Task: estimate the DFT (r2SCAN) result for monoclinic niobium chromium aluminum carbide Nb₂Cr₄Al₃C₃ (C2/c, No. 15).
Answer: DOS at the Fermi level 0.30 per eV per atom

Q: What does DFT (r2SCAN) give for rhombohedral intermetallic Ba₂Au₁₇ (R3̄m, No. 166)?
A: The DOS at the Fermi level is 0.18 per eV per atom.

Task: estimate the DFT (r2SCAN) result for tetragonal intermetallic MgPd₃Au₁₂ (P4/mmm, No. 123).
Answer: DOS at the Fermi level 0.32 per eV per atom

Task: estimate the DFT (r2SCAN) result for orthorhombic palladium gold antimonide Pd₁₄AuSb (Amm2, No. 38).
Answer: DOS at the Fermi level 1.18 per eV per atom

Q: What does DFT (r2SCAN) give for tetragonal ordered CoGa₀.₂Al₀.₈ (P4/mmm, No. 123)?
A: The DOS at the Fermi level is 0.20 per eV per atom.

Task: estimate the DFT (r2SCAN) result for hexagonal intermetallic Hf₆VBi₂ (P6̄2m, No. 189).
Answer: DOS at the Fermi level 0.51 per eV per atom

Task: estimate the DFT (r2SCAN) result for Sr2Ag15Zn2 (R-3m).
Answer: DOS at the Fermi level 0.33 per eV per atom

Q: What does DFT (r2SCAN) give for hexagonal yttrium tantalum boride YTaB₄ (P6/mmm, No. 191)?
A: The DOS at the Fermi level is 0.15 per eV per atom.